LDA run on hexagonal Sc3Zn4SnSi (#174) (remark: doubtful: it includes the strain energy of another functional's geometry) finished: mixing enthalpy with respect to P-62m Sc3Zn4Si2 and P-62m Sc3Zn4Sn2 = 4.416 meV atom⁻¹